Computed values

Crystal  Space group  Method  Result
Ca2IrGe3  Fmmm  r²SCAN  ΔE_hull 66 meV/atom; cohesive energy of the solid 4.45 eV atom⁻¹; DOS at the Fermi level 0.54 per eV per atom; band value of the electronic specific heat coefficient 7.56 mJ/(mol K²); D_calc 6.10 g/cc; spin-orbit-corrected formation energy per atom -0.627 eV atom⁻¹
Au7Sn3  C2/m  r²SCAN  ΔE_hull 50 meV/atom; cohesive energy of the solid 3.40 eV atom⁻¹; DOS at the Fermi level 0.35 per eV per atom; band value of the electronic specific heat coefficient 8.3 mJ/(mol K²); D_calc 14.11 g/cc; spin-orbit-corrected formation energy per atom -0.023 eV atom⁻¹
YTe  P-6m2  r²SCAN+rVV10  ΔE_hull 9 meV/atom; cohesive energy of the solid 4.99 eV atom⁻¹; DOS at the Fermi level 0.28 per eV per atom; band value of the electronic specific heat coefficient 1.34 mJ/(mol K²); D_calc 6.14 g/cc; spin-orbit-corrected formation energy per atom -1.561 eV atom⁻¹
MgZrAu2  Fm-3m  r²SCAN  ΔE_hull 0.0 meV/atom; cohesive energy of the solid 4.21 eV atom⁻¹; DOS at the Fermi level 0.46 per eV per atom; band value of the electronic specific heat coefficient 4.28 mJ/(mol K²); D_calc 11.3 g/cc; spin-orbit-corrected formation energy per atom -0.670 eV atom⁻¹
ScCu4Ag  F-43m  r²SCAN  ΔE_hull 0.0 meV/atom; cohesive energy of the solid 3.95 eV atom⁻¹; DOS at the Fermi level 0.59 per eV per atom; band value of the electronic specific heat coefficient 8.34 mJ/(mol K²); D_calc 8.13 g/cc
PtCr2O6  Pnnm  r²SCAN+U  ΔE_hull 63 meV/atom; DOS at the Fermi level 0.15 per eV per atom; band value of the electronic specific heat coefficient 3.06 mJ/(mol K²); D_calc 6.98 g/cc; spin-orbit-corrected formation energy per atom -1.582 eV atom⁻¹
Hf3Co2RhGa3  P-62m  r²SCAN  ΔE_hull 5 meV/atom; cohesive energy of the solid 5.35 eV atom⁻¹; DOS at the Fermi level 0.65 per eV per atom; band value of the electronic specific heat coefficient 13.68 mJ/(mol K²); D_calc 11.41 g/cc; spin-orbit-corrected formation energy per atom -0.630 eV atom⁻¹
Sr4Zn2Ga  R-3m  r²SCAN  ΔE_hull 68 meV/atom; cohesive energy of the solid 2.05 eV atom⁻¹; DOS at the Fermi level 0.74 per eV per atom; band value of the electronic specific heat coefficient 12.11 mJ/(mol K²); D_calc 3.88 g/cc
Ag3CuSb3Se8  R-3m  r²SCAN  ΔE_hull 66 meV/atom; cohesive energy of the solid 2.85 eV atom⁻¹; DOS at the Fermi level 0.37 per eV per atom; band value of the electronic specific heat coefficient 12.9 mJ/(mol K²); D_calc 6.49 g/cc; spin-orbit-corrected formation energy per atom -0.150 eV atom⁻¹
U2MnC3  Immm  r²SCAN  ΔE_hull 0.0 meV/atom; cohesive energy of the solid 6.42 eV atom⁻¹; DOS at the Fermi level 0.57 per eV per atom; band value of the electronic specific heat coefficient 8.04 mJ/(mol K²); D_calc 11.8 g/cc; spin-orbit-corrected formation energy per atom -0.307 eV atom⁻¹
CrRu3Al2  Cmmm  r²SCAN  ΔE_hull 0.0 meV/atom; cohesive energy of the solid 5.42 eV atom⁻¹; DOS at the Fermi level 0.52 per eV per atom; band value of the electronic specific heat coefficient 7.38 mJ/(mol K²); D_calc 8.64 g/cc
Ba2Pd3AuBi4  P-4m2  r²SCAN+rVV10  ΔE_hull 18 meV/atom; cohesive energy of the solid 3.85 eV atom⁻¹; DOS at the Fermi level 0.46 per eV per atom; band value of the electronic specific heat coefficient 10.8 mJ/(mol K²); D_calc 10.18 g/cc; spin-orbit-corrected formation energy per atom -0.637 eV atom⁻¹
La2Ir4GaAs3  P-4m2  r²SCAN  ΔE_hull 30 meV/atom; cohesive energy of the solid 5.66 eV atom⁻¹; DOS at the Fermi level 0.57 per eV per atom; band value of the electronic specific heat coefficient 13.4 mJ/(mol K²); D_calc 11.99 g/cc; spin-orbit-corrected formation energy per atom -0.863 eV atom⁻¹
CuGeSe3  C2/m  r²SCAN+rVV10  ΔE_hull 62 meV/atom; cohesive energy of the solid 3.48 eV atom⁻¹; DOS at the Fermi level 0.42 per eV per atom; band value of the electronic specific heat coefficient 4.90 mJ/(mol K²); D_calc 5.40 g/cc
Fe3Rh4Zn  Pmmm  r²SCAN  ΔE_hull 17 meV/atom; cohesive energy of the solid 4.98 eV atom⁻¹; DOS at the Fermi level 0.30 per eV per atom; band value of the electronic specific heat coefficient 5.60 mJ/(mol K²); D_calc 9.99 g/cc
CuV2Te4  Fd-3m  r²SCAN+rVV10  ΔE_hull 63 meV/atom; cohesive energy of the solid 3.84 eV atom⁻¹; DOS at the Fermi level 0.52 per eV per atom; band value of the electronic specific heat coefficient 8.54 mJ/(mol K²); D_calc 6.43 g/cc; spin-orbit-corrected formation energy per atom -0.402 eV atom⁻¹
LaRh2Al5  Immm  r²SCAN  ΔE_hull 40 meV/atom; cohesive energy of the solid 4.93 eV atom⁻¹; DOS at the Fermi level 0.42 per eV per atom; band value of the electronic specific heat coefficient 7.84 mJ/(mol K²); D_calc 5.45 g/cc
CaPdSn  Pnma  r²SCAN  ΔE_hull 0.0 meV/atom; cohesive energy of the solid 3.99 eV atom⁻¹; DOS at the Fermi level 0.37 per eV per atom; band value of the electronic specific heat coefficient 2.64 mJ/(mol K²); D_calc 6.48 g/cc; spin-orbit-corrected formation energy per atom -0.841 eV atom⁻¹
Cr6BC3  Amm2  r²SCAN  ΔE_hull 41 meV/atom; cohesive energy of the solid 5.04 eV atom⁻¹; DOS at the Fermi level 0.51 per eV per atom; band value of the electronic specific heat coefficient 12.1 mJ/(mol K²); D_calc 6.46 g/cc
IrBi4  R-3m  r²SCAN+rVV10  ΔE_hull 66 meV/atom; cohesive energy of the solid 3.53 eV atom⁻¹; DOS at the Fermi level 0.23 per eV per atom; band value of the electronic specific heat coefficient 2.75 mJ/(mol K²); D_calc 10.74 g/cc; spin-orbit-corrected formation energy per atom 0.084 eV atom⁻¹
TaFeCoPt  Pmmm  r²SCAN  ΔE_hull 150 meV/atom; cohesive energy of the solid 6.06 eV atom⁻¹; DOS at the Fermi level 0.29 per eV per atom; band value of the electronic specific heat coefficient 2.72 mJ/(mol K²); D_calc 15.16 g/cc; spin-orbit-corrected formation energy per atom -0.310 eV atom⁻¹
Zr2Zn16In  R3m  r²SCAN  ΔE_hull 27 meV/atom; cohesive energy of the solid 2.13 eV atom⁻¹; DOS at the Fermi level 0.22 per eV per atom; band value of the electronic specific heat coefficient 9.9 mJ/(mol K²); D_calc 7.74 g/cc
Gd3CuAl3Ge2  P-62m  r²SCAN  ΔE_hull 0.0 meV/atom; cohesive energy of the solid 4.52 eV atom⁻¹; DOS at the Fermi level 0.39 per eV per atom; band value of the electronic specific heat coefficient 8.28 mJ/(mol K²); D_calc 7.01 g/cc
SrYBi2  R-3m  r²SCAN+rVV10  ΔE_hull 94 meV/atom; cohesive energy of the solid 3.83 eV atom⁻¹; DOS at the Fermi level 0.59 per eV per atom; band value of the electronic specific heat coefficient 5.56 mJ/(mol K²); D_calc 7.09 g/cc; spin-orbit-corrected formation energy per atom -1.027 eV atom⁻¹
La2Ir4PdAs3  P-4m2  r²SCAN  ΔE_hull 100 meV/atom; cohesive energy of the solid 5.68 eV atom⁻¹; DOS at the Fermi level 0.33 per eV per atom; band value of the electronic specific heat coefficient 7.7 mJ/(mol K²); D_calc 12.23 g/cc; spin-orbit-corrected formation energy per atom -0.765 eV atom⁻¹
Th2Zn17  R-3m  r²SCAN  ΔE_hull 0.0 meV/atom; cohesive energy of the solid 2.20 eV atom⁻¹; DOS at the Fermi level 0.21 per eV per atom; band value of the electronic specific heat coefficient 9.3 mJ/(mol K²); D_calc 8.63 g/cc; spin-orbit-corrected formation energy per atom -0.260 eV atom⁻¹
Ni4PtCu15  P4/mmm  r²SCAN  ΔE_hull 33 meV/atom; cohesive energy of the solid 4.14 eV atom⁻¹; DOS at the Fermi level 0.52 per eV per atom; band value of the electronic specific heat coefficient 24.6 mJ/(mol K²); D_calc 10.06 g/cc; spin-orbit-corrected formation energy per atom 0.000 eV atom⁻¹
Zr4FeIr  I422  r²SCAN  ΔE_hull 75 meV/atom; cohesive energy of the solid 6.12 eV atom⁻¹; DOS at the Fermi level 0.77 per eV per atom; band value of the electronic specific heat coefficient 10.86 mJ/(mol K²); D_calc 8.56 g/cc; spin-orbit-corrected formation energy per atom -0.360 eV atom⁻¹
SrCa7Mn6Fe2O24  Amm2  r²SCAN+U  ΔE_hull 30 meV/atom; DOS at the Fermi level 0.06 per eV per atom; band value of the electronic specific heat coefficient 5.6 mJ/(mol K²); D_calc 4.70 g/cc
MgCu2Zn6  Immm  r²SCAN  ΔE_hull 107 meV/atom; cohesive energy of the solid 2.06 eV atom⁻¹; DOS at the Fermi level 0.25 per eV per atom; band value of the electronic specific heat coefficient 5.22 mJ/(mol K²); D_calc 7.00 g/cc
SrCu2Ga  P63/mmc  r²SCAN  ΔE_hull 0.0 meV/atom; cohesive energy of the solid 3.39 eV atom⁻¹; DOS at the Fermi level 0.39 per eV per atom; band value of the electronic specific heat coefficient 3.68 mJ/(mol K²); D_calc 5.70 g/cc
EuYbHg2Bi4  I4mm  r²SCAN+rVV10  ΔE_hull 16 meV/atom; cohesive energy of the solid 2.55 eV atom⁻¹; DOS at the Fermi level 0.45 per eV per atom; band value of the electronic specific heat coefficient 8.56 mJ/(mol K²); D_calc 11.64 g/cc; spin-orbit-corrected formation energy per atom -0.523 eV atom⁻¹